DFT results

formula & symmetry & system & method & remark & result \\
\hline
tetragonal AgGaS$_{2}$ & - & interstitial gallium, in the growth limit that most favours this defect & r2SCAN with HSE06 band edges & further charges may be stable & formation energy at the VBM for charge state +2 0.74 eV; formation energy at the VBM for charge state +1 1.24 eV \\
AgMg$_{2}$AlTe$_{4}$ & I-42m, No. 121 & fluorine on the tellurium site, in the growth limit that most favours this defect & r2SCAN+rVV10 with HSE06 band edges & - & formation energy at the VBM for charge state +1 0.97 eV; formation energy at the VBM for charge state 0 2.69 eV; formation energy at the VBM for charge state -1 3.78 eV; formation energy at the VBM for charge state -2 6.76 eV; formation energy at the VBM for charge state -3 10.00 eV \\
Sr2ZnP2 & Cmc21 & Li on Sr's site, site 4a at 0 0.03 0, in the growth that favours it most & r2SCAN+rVV10 with HSE06 band edges & - & formation energy at the VBM for charge state +1 1.81 eV; formation energy at the VBM for charge state 0 1.38 eV; formation energy at the VBM for charge state -1 1.40 eV \\
Ba2MgAs2 & Cmc21 & interstitial Ba, in the growth that favours it most & r2SCAN+rVV10 with HSE06 band edges & further charges may be stable & formation energy at the VBM for charge state +2 -0.28 eV; formation energy at the VBM for charge state +1 0.97 eV \\
Cs$_{3}$LiTi$_{7}$O$_{16}$ & P1, No. 1 & cesium vacancy, Wyckoff position 1a at (0, 0, 0), chemical potentials most favourable to the defect & r2SCAN with HSE06 band edges & further charges may be stable & formation energy at the VBM for charge state +2 -0.45 eV; formation energy at the VBM for charge state +1 0.58 eV; formation energy at the VBM for charge state -1 2.52 eV \\
B-Ta$_{2}$O$_{5}$ & - & platinum on the tantalum site, in the growth limit that most favours this defect & r2SCAN with HSE06 band edges & - & formation energy at the VBM for charge state 0 2.29 eV; formation energy at the VBM for charge state -1 3.83 eV; formation energy at the VBM for charge state -2 7.53 eV; formation energy at the VBM for charge state -3 11.51 eV \\
K$_{3}$Au$_{3}$Sb$_{2}$ & R-3m, No. 166 & potassium-on-gold antisite, in the growth limit that most favours this defect & r2SCAN+rVV10 with HSE06 band edges & - & formation energy at the VBM for charge state +1 1.23 eV; formation energy at the VBM for charge state 0 1.39 eV \\
β-YF$_{3}$ & - & copper interstitial defect, in the growth limit that most favours this defect & r2SCAN with HSE06 band edges & further charges may be stable & formation energy at the VBM for charge state +3 -7.70 eV; formation energy at the VBM for charge state +2 -6.17 eV; formation energy at the VBM for charge state +1 -1.85 eV; formation energy at the VBM for charge state 0 5.97 eV; formation energy at the VBM for charge state -1 13.37 eV \\
LiGaSi2O6 & C2/c & Mg on Ga's site, in the growth that favours it most & r2SCAN with HSE06 band edges & further charges may be stable; The perfect crystal gains by a distortion that a defect or a carrier set off in another calculation, so it is probably unstable at 0 K, and these numbers are for the undistorted form & formation energy at the VBM for charge state 0 1.10 eV; formation energy at the VBM for charge state -1 3.01 eV \\
MgZn$_{2}$(AsO$_{4}$)$_{2}$ & P2$_{1}$/c, No. 14 & silicon on the arsenic site, in the growth limit that most favours this defect & r2SCAN with HSE06 band edges & - & formation energy at the VBM for charge state +2 0.83 eV; formation energy at the VBM for charge state 0 1.63 eV; formation energy at the VBM for charge state -1 3.70 eV \\
Pb$_{6}$B$_{10}$O$_{21}$ & P-1, No. 2 & interstitial lead, in the growth limit that most favours this defect & r2SCAN with HSE06 band edges & - & formation energy at the VBM for charge state -2 9.57 eV \\
YAB (YAl3(BO3)4) & R32 & O vacancy, site 18f at 0.03 0.82 0.19, in the growth that favours it most & r2SCAN with HSE06 band edges & further charges may be stable & formation energy at the VBM for charge state +2 -5.57 eV; formation energy at the VBM for charge state +1 -0.69 eV; formation energy at the VBM for charge state 0 2.53 eV \\